Calculated properties

- Ca₃MoN₃ (calcium molybdenum nitride) in Cmcm, orthorhombic: r2SCAN meta-GGA isochoric heat capacity (50 K) 18.9 J/(mol K), isochoric heat capacity (100 K) 67.2 J/(mol K), isochoric heat capacity (200 K) 121.8 J/(mol K), isochoric heat capacity (298 K) 144.9 J/(mol K), isochoric heat capacity (600 K) 165.9 J/(mol K), isochoric heat capacity (1000 K) 171.5 J/(mol K)
- RuBiSb in P21/c: PBEsol+DMFT electronic heat capacity coefficient γ 0.726 mJ/(mol K²)
- Sc-Ti-In compound Sc₂TiIn₃ in Cmmm, orthorhombic: r2SCAN meta-GGA energy above hull 0.0 meV/atom, cohesive energy 3.78 eV/atom, states at Fermi level 0.43 per eV per atom, unenhanced Sommerfeld coefficient 6.12 mJ/(mol K²), density 6.28 g/cm³
- Ba-Sr-Au-Ga compound BaSrAu₂Ga₂ in P-3m1, trigonal: r2SCAN meta-GGA energy above hull 56 meV/atom, cohesive energy 3.40 eV/atom, states at Fermi level 0.81 per eV per atom, unenhanced Sommerfeld coefficient 11.52 mJ/(mol K²), density 7.83 g/cm³, formation energy with spin-orbit coupling -0.690 eV/atom
- FePO₄·H₂O in C2/c, monoclinic: r2SCAN+U vibrational entropy (50 K) 5.4 J/(mol K), vibrational entropy (100 K) 25.2 J/(mol K), vibrational entropy (200 K) 73.8 J/(mol K), vibrational entropy (298 K) 117.0 J/(mol K), vibrational entropy (600 K) 221.4 J/(mol K), vibrational entropy (1000 K) 316.8 J/(mol K)
- NiSnSb (nickel tin antimonide) in R-3m, rhombohedral, (0001) face, 14.1 Å film: PBEsol+DMFT electronic heat capacity coefficient γ 4.989 mJ/(mol K²)
- Mg-Ti-Ir compound MgTi₂Ir₃ in P4/mmm, tetragonal: r2SCAN meta-GGA energy above hull 35 meV/atom, cohesive energy 6.27 eV/atom, states at Fermi level 0.51 per eV per atom, unenhanced Sommerfeld coefficient 7.20 mJ/(mol K²), density 12.87 g/cm³, formation energy with spin-orbit coupling -0.843 eV/atom
- Ba₂Cr₅S₁₀ (barium chromium sulfide) in P-1, triclinic: r2SCAN meta-GGA energy above hull 32 meV/atom, cohesive energy 4.35 eV/atom, states at Fermi level 0.27 per eV per atom, unenhanced Sommerfeld coefficient 10.7 mJ/(mol K²), density 4.13 g/cm³
- Nb8Ir in Fmmm, (001) surface, 13.7 Å film: PBEsol+DMFT electronic heat capacity coefficient γ 18.693 mJ/(mol K²)
- Y-Ni-Bi compound Y₂NiBi₄ in Pccm, orthorhombic: PET-MAD, harmonic, at constant volume, on a structure that the potential relaxed and DFT didn't harmonic heat capacity at 298 K by a learned potential 171.5 J/(mol K)
- Ti₂SiGe in Cmmm, orthorhombic: PBEsol+DMFT electronic heat capacity coefficient γ 6.316 mJ/(mol K²)
- Ta₃NbAs₄ (tantalum niobium arsenide) in C2, monoclinic: PBEsol+DMFT electronic heat capacity coefficient γ 0.888 mJ/(mol K²)
- ZrMnRu2 in P4/mmm: r2SCAN meta-GGA energy above hull 14 meV/atom, cohesive energy 5.78 eV/atom, states at Fermi level 0.47 per eV per atom, unenhanced Sommerfeld coefficient 4.44 mJ/(mol K²), density 9.36 g/cm³
- Y-Pt-Au compound Y₃PtAu₂ in P4/mmm, tetragonal: r2SCAN meta-GGA energy above hull 58 meV/atom, cohesive energy 5.18 eV/atom, states at Fermi level 0.63 per eV per atom, unenhanced Sommerfeld coefficient 9.00 mJ/(mol K²), density 10.57 g/cm³, formation energy with spin-orbit coupling -1.041 eV/atom
- Ta-Nb-Mo compound TaNbMo₂ in P4/mmm, tetragonal: GGA-PBEsol entropy at 298.15 K 121.84 J/(mol K)
- Y₃Mg₂VS₈ (yttrium magnesium vanadium sulfide) in R-3m, rhombohedral: r2SCAN meta-GGA isochoric heat capacity (50 K) 66 J/(mol K), isochoric heat capacity (100 K) 176 J/(mol K), isochoric heat capacity (200 K) 284 J/(mol K), isochoric heat capacity (298 K) 316 J/(mol K), isochoric heat capacity (600 K) 340 J/(mol K), isochoric heat capacity (1000 K) 346 J/(mol K)
- Ca-Ni-Sn compound CaNi₂Sn in R-3m, rhombohedral: r2SCAN meta-GGA energy above hull 49 meV/atom, cohesive energy 3.99 eV/atom, states at Fermi level 0.57 per eV per atom, unenhanced Sommerfeld coefficient 5.36 mJ/(mol K²), density 5.79 g/cm³, formation energy with spin-orbit coupling -0.328 eV/atom
- VGe₂ (vanadium germanide) in Fddd, orthorhombic: r2SCAN meta-GGA energy above hull 132 meV/atom, cohesive energy 4.24 eV/atom, states at Fermi level 0.44 per eV per atom, unenhanced Sommerfeld coefficient 3.15 mJ/(mol K²), density 6.91 g/cm³
- KRh2P2 in I4/mmm, (101) surface, 3.7 Å film: PBEsol+DMFT electronic heat capacity coefficient γ 6.455 mJ/(mol K²)
- Zr₂TiC₂ (zirconium titanium carbide) in C2/m, monoclinic: PBEsol+DMFT at 600 K with a fixed double counting magnetic ions' share of the states at the poorer edge of the gap by DMFT, taken as 0 if there is no gap or a wide band sets it 0.00 %, electronic heat capacity coefficient by DMFT 5.35 mJ/(mol K²)
- Sc5Ir4Pt in P4/mmm: r2SCAN meta-GGA energy above hull 8 meV/atom, cohesive energy 6.58 eV/atom, states at Fermi level 0.29 per eV per atom, unenhanced Sommerfeld coefficient 6.8 mJ/(mol K²), density 11.75 g/cm³, formation energy with spin-orbit coupling -1.131 eV/atom
- HgCd₂Te₃ (mercury cadmium telluride) in Cmc2₁, orthorhombic: r2SCAN+rVV10 isochoric heat capacity (50 K) 84.0 J/(mol K), isochoric heat capacity (100 K) 124.8 J/(mol K), isochoric heat capacity (200 K) 142.8 J/(mol K), isochoric heat capacity (298 K) 146.4 J/(mol K), isochoric heat capacity (600 K) 148.8 J/(mol K), isochoric heat capacity (1000 K) 149.4 J/(mol K)
- Li3Mn2TiS6 in C2/m: r2SCAN meta-GGA energy above hull 23 meV/atom, cohesive energy 4.13 eV/atom, states at Fermi level 0.35 per eV per atom, unenhanced Sommerfeld coefficient 9.7 mJ/(mol K²), density 3.11 g/cm³
- LaMgSn6 in P4/mmm: r2SCAN meta-GGA energy above hull 71 meV/atom, cohesive energy 3.41 eV/atom, states at Fermi level 0.47 per eV per atom, unenhanced Sommerfeld coefficient 8.80 mJ/(mol K²), density 6.85 g/cm³, formation energy with spin-orbit coupling -0.257 eV/atom